First-principles data

| Crystal | Space group | Case | experiment | Theory | Remark | Result |
|---|---|---|---|---|---|---|
| C3 F1 Li1 O9 Y2 | P-6m2 | - | - | DFT (PBEsol) | - | orientationally averaged electronic relative permittivity εr,∞ 3.236; mean long-wavelength refractive index 1.799; optical birefringence (extraordinary minus ordinary) -0.207 |
| In1 Ir1 Sr1 Ti1 | F-43m | - | - | N12 | doubtful | orientationally averaged electronic relative permittivity εr,∞ 34.07; mean long-wavelength refractive index 5.837 |
| Au1 Rb1 Se1 | Cmcm | - | - | DFT (PBEsol) | - | orientationally averaged electronic relative permittivity εr,∞ 4.895; mean long-wavelength refractive index 2.212 |
| Bi1 O6 Sr2 Y1 | C2/m | - | - | r2SCAN+D3(BJ) | - | orientationally averaged electronic relative permittivity εr,∞ 4.134; mean long-wavelength refractive index 2.033 |
| Al1 Br1 Cl5 Rb1 | P1 | - | - | r2SCAN meta-GGA | - | orientationally averaged electronic relative permittivity εr,∞ 2.426; mean long-wavelength refractive index 1.558 |
| scheelite-type YVO4 | - | - | YVO4 (I41/amd): size of the birefringence 0.2268 (single crystal, at 589 nm, positive uniaxial); YVO4 (tetragonal, I41/amd): refractive index 2.1 (single crystal, average index) | DFT (PBEsol) | - | orientationally averaged electronic relative permittivity εr,∞ 5.101; mean long-wavelength refractive index 2.259; optical birefringence (extraordinary minus ordinary) -0.101 |
| ordered Cd0.5Zn0.5S0.875Se0.125 | P3m1 | lattice parameters set to Mg4Zn4S7Se values | - | DFT (PBEsol) | doubtful | orientationally averaged electronic relative permittivity εr,∞ 6.451; mean long-wavelength refractive index 2.540 |
| ScIn2GaN4 | C2/m | - | - | DFT (PBEsol) | doubtful | orientationally averaged electronic relative permittivity εr,∞ 9.908; mean long-wavelength refractive index 3.148 |
| ordered Mg0.5Cd0.25Hg0.25Se | Pm | (100) in-plane biaxial strain of +1.5%, no out-of-plane cell relaxation | - | DFT (PBEsol) | doubtful | orientationally averaged electronic relative permittivity εr,∞ 6.464; mean long-wavelength refractive index 2.542 |
| Ca1 Pb4 S2 Se3 | Cm | - | - | r2SCAN meta-GGA | - | orientationally averaged electronic relative permittivity εr,∞ 12.18; mean long-wavelength refractive index 3.490 |
| Au1 S2 Y1 | C2/m | - | - | DFT (PBEsol) | - | orientationally averaged electronic relative permittivity εr,∞ 6.415; mean long-wavelength refractive index 2.533 |
| Cu1 Li1 O4 Sr2 | P4/mmm | lattice parameters set to LiSr2AgO4 values | - | r2SCAN+D4 | doubtful | orientationally averaged electronic relative permittivity εr,∞ 4.548; mean long-wavelength refractive index 2.132 |